r²SCAN predicts that Zn4Ta2O9 in P-1 has an effective mass of electrons at an angle of 16° to the normal of the ab plane of 1.5 mₑ, an electron mass 18° off the a-axis of 7.6 mₑ and an electron effective mass at 8° from the normal to the ac plane of 23 mₑ.
r2SCAN+rVV10 predicts that C4H3NO4S4 in P21/c has an effective mass of electrons along the crystallographic a axis of 1.1 mₑ and an electron effective mass perpendicular to the ab plane of 13 mₑ.